Bi2NiSbO8 (Cmmm) by r²SCAN+U → states at Fermi level with spin-orbit coupling 0.13 per eV per atom
Al3Ru4Hf (Pmmm, orthorhombic) by r2SCAN → states at Fermi level with spin-orbit coupling 0.74 per eV per atom, cohesive energy with spin-orbit coupling 5.89 eV/atom
PtNb5Ti6 (Immm, orthorhombic) by r2SCAN → states at Fermi level with spin-orbit coupling 1.45 per eV per atom, cohesive energy with spin-orbit coupling 5.54 eV/atom
BaMgAu2 (R-3m) by r2SCAN → states at Fermi level with spin-orbit coupling 0.52 per eV per atom
Pt2YB2 (C2/c, monoclinic) by r2SCAN → states at Fermi level with spin-orbit coupling 0.39 per eV per atom, cohesive energy with spin-orbit coupling 6.17 eV/atom
SnInSc (P2_1/c, monoclinic) by r2SCAN → states at Fermi level with spin-orbit coupling 0.37 per eV per atom
PtMg2Ca (Pnma, orthorhombic) by r2SCAN → states at Fermi level with spin-orbit coupling 0.53 per eV per atom, cohesive energy with spin-orbit coupling 3.33 eV/atom
Ir6Hf5Mg (Immm, orthorhombic) by r2SCAN → states at Fermi level with spin-orbit coupling 0.48 per eV per atom, cohesive energy with spin-orbit coupling 6.79 eV/atom
Fr3Mn2Br8 (R-3m) by r²SCAN+U+rVV10 → states at Fermi level with spin-orbit coupling 0.54 per eV per atom
Ce2PtGa (Amm2) by r2SCAN → states at Fermi level with spin-orbit coupling 1.20 per eV per atom
Pt4VNb (Pmmm, orthorhombic) by r2SCAN → states at Fermi level with spin-orbit coupling 0.50 per eV per atom, cohesive energy with spin-orbit coupling 5.92 eV/atom
AuCu (I4_1/amd, tetragonal) by r2SCAN → states at Fermi level with spin-orbit coupling 0.29 per eV per atom
In5Au6 (Cmmm, orthorhombic) by r2SCAN → states at Fermi level with spin-orbit coupling 0.35 per eV per atom
Au7Ag4Ge (P-1, triclinic) by r2SCAN → states at Fermi level with spin-orbit coupling 0.29 per eV per atom
GaPt2Mg3Ca2 (Cm, monoclinic) by r2SCAN → states at Fermi level with spin-orbit coupling 0.51 per eV per atom
Pt7ScSi2 (I4/mmm, tetragonal) by r2SCAN → states at Fermi level with spin-orbit coupling 0.26 per eV per atom, cohesive energy with spin-orbit coupling 5.84 eV/atom
IrFe8Nb3 (P3m1, trigonal) by r2SCAN → states at Fermi level with spin-orbit coupling 1.04 per eV per atom, cohesive energy with spin-orbit coupling 5.26 eV/atom
NiLa2Sb2 (P6_3/mmc, hexagonal) by r²SCAN+rVV10 → states at Fermi level with spin-orbit coupling 0.16 per eV per atom
Rh3OsPa4 (Pmm2, orthorhombic) by r2SCAN → states at Fermi level with spin-orbit coupling 1.16 per eV per atom
Ta6MoOs (I4/mmm) by r2SCAN → states at Fermi level with spin-orbit coupling 0.59 per eV per atom
TlCuZrTe2Se (Cmcm) by r²SCAN+rVV10 → states at Fermi level with spin-orbit coupling 0.012 per eV per atom
YAuTe2 (Imm2) by r²SCAN+rVV10 → states at Fermi level with spin-orbit coupling 0.17 per eV per atom
Hf4CoAuP2 (Pm) by r2SCAN → states at Fermi level with spin-orbit coupling 0.38 per eV per atom
Rb2AgPbCl6 (P21/c) by r²SCAN+rVV10 → states at Fermi level with spin-orbit coupling 0.16 per eV per atom